Computed values

compound  symmetry  case  functional  remark  result  experiment
CsKIn₂I₈  #148  -  r2SCAN+rVV10  -  minimum In–I interatomic distance 2.72 Å; minimum K–I interatomic distance 3.48 Å; minimum Cs–I interatomic distance 4.10 Å  -
(C₂H₅N₄)(NO₃)  #9  -  r2SCAN+rVV10  -  theoretical smallest direct gap 4.04 eV  -
Ba₂Sr₆Ag  #225  -  DFT-r2SCAN  -  bulk modulus B 12 GPa  -
(As₄SeS₂)(As₄S₃)₂  #2  -  an optimally tuned hybrid with spin-orbit coupling  -  theoretical VBM–CBM gap 3.25 eV  -
HgCd₄O₅  #12  -  r2SCAN with spin–orbit coupling  The undoped crystal's own electrons and holes change the coefficient by 10 μV/K or more up to 10²¹ per cm³ at 300 K, up to 10²¹ at 600 K and up to 10²¹ at 900 K, and the second set's often at heavier doping and lower temperature too. Those values hang on the overlap, and on giving electrons and holes the same relaxation time. r2SCAN can close a real gap  carrier concentration n = p in the undoped material at 300 K 1.1e+20 per cm³; carrier concentration n = p in the undoped material at 600 K 1.4e+20 per cm³; carrier concentration n = p in the undoped material at 900 K 1.9e+20 per cm³  -
Ba₂MgUTe₅  #36  -  r2SCAN+rVV10  -  band center ε_5s − E_VBM of occupied Te states -10.46 eV; per-atom electron population of the occupied Te(5p) states 4.9; band center ε_5p − E_VBM of occupied Te states -2.05 eV  -
FeCrN2  I-42d  -  DFT-HSE06  -  theoretical VBM–CBM gap 0.00 eV  -
MnRhNiAl  #47  -  DFT-r2SCAN  without LO-TO splitting  highest optical phonon frequency at Γ 350 cm^-1  -
Cu₂FeSiS₄  #31  -  DFT-r2SCAN  -  mean coefficient of linear thermal expansion at 1000 K 10.0 ×10⁻⁶ K⁻¹; mean coefficient of linear thermal expansion at 1300 K 10.1 ×10⁻⁶ K⁻¹  -
Sr₂MnNbO₆  #87  -  r2SCAN+U  -  valence-band hole effective mass within the ab plane 0.51 mₑ  -
C₁₀H₁₄N₂O₅  #1  -  r2SCAN+rVV10  -  formation energy -0.41 eV per atom  -
Li₂Sn(OH)₆  #14  -  DFT-r2SCAN  -  c_V(298 K) 0.872 J/(g K)  -
minium (Pb₃O₄)  -  300 K  DFT-r2SCAN  -  median heat-carrier MFP 15 nm; median group velocity of heat-carrying phonons 1.6 km s⁻¹; thermal-conductivity-weighted median phonon lifetime 11 ps  -
Sr₅Ga₂As  #140  -  DFT-r2SCAN  -  number of interstitial electrons per formula unit 0.24  -
LiAg₃Cl₆  #65  -  DFT-r2SCAN  -  plasma frequency ω_p 0.77 eV; rms band velocity at the Fermi level 1.53 ×10⁵ m/s; ρ_0λ product 142 ×10⁻¹⁶ Ω m²; smallest intraband plasma frequency 0.63 eV; plasma frequency along the direction where it is highest 0.97 eV; electrical resistivity times electron mean free path (ρ·λ) for transport along the best axis 87.7 ×10⁻¹⁶ Ω m²  -
Y₄BiSb₂Se  #10  -  r2SCAN+rVV10  -  average Y Bader charge 1.73 e; average Bi Bader charge -1.73 e; average Sb Bader charge -1.82 e; average Se Bader charge -1.54 e  -
ZnInGaO4  Cmcm  -  DFT-r2SCAN  -  RMS atomic displacement (Zn, a axis, 298 K) 0.103 Å; root-mean-square displacement of zinc atoms along b at 298 K 0.073 Å; root mean square atomic displacement (Zn, ∥ c, 298 K) 0.079 Å; RMS atomic displacement (In, a axis, 298 K) 0.072 Å; root-mean-square displacement of indium atoms along b at 298 K 0.065 Å; root mean square atomic displacement (In, ∥ c, 298 K) 0.061 Å  -
WSe₂  #186  -  r2SCAN+rVV10  -  pressure coefficient of the band gap dE_g/dP -95.7 meV/GPa; theoretical band gap volume deformation potential 3.39 eV; theoretical logarithmic volume derivative of the minimum direct bandgap -0.58 eV; bulk modulus B 35.4 GPa  WSe2 (P63/mmc): bulk modulus 72 GPa
Fe₂Rh₆Pd  #12  -  DFT-r2SCAN  -  worst-axis resistivity scaling figure of merit ρ_0 × λ 17.6 ×10⁻¹⁶ Ω m²  -
La2GeMoO8  I-4  -  DFT-r2SCAN  -  position of the strongest Raman peak 901 cm^-1; percentage of the total Raman spectral area in the strongest line 45; absolute Raman efficiency of the dominant peak 700 ×10⁻⁹ per cm per sr; total Raman efficiency S_tot 1500 ×10⁻⁹ per cm per sr; average electronic contribution to the dielectric constant 4.29  -
CaLa₂O₄  #62  electrons  HSE06 with spin–orbit coupling  -  Seebeck coefficient S at T = 600 K and doping concentration 1e+18 cm⁻³ -605 uV/K; Seebeck coefficient S at T = 600 K and doping concentration 1e+19 cm⁻³ -407 uV/K; Seebeck coefficient S at T = 600 K and doping concentration 1e+20 cm⁻³ -218 uV/K; Seebeck coefficient S at T = 600 K and doping concentration 1e+21 cm⁻³ -62 uV/K  -
LiCuSbO₄  #74  -  DFT-r2SCAN  -  electron density-of-states effective mass 6.7 mₑ; effective density of states in the conduction band at 300 K 4.3e+20 per cm³; E(next same-spin CB) − E(lowest CB) 0.00 eV; spin splitting between the conduction band edges 0.40 eV; effective hole mass 3.5 mₑ; hole density-of-states effective mass 3.9 mₑ  -
ZrPd₄Zn₅  #123  -  DFT-r2SCAN  elastically unstable  density 9.48 g/cm3  -
TlPu(CO3)2  C2/c  -  DFT-r2SCAN  -  formation energy -1.98 eV per atom  -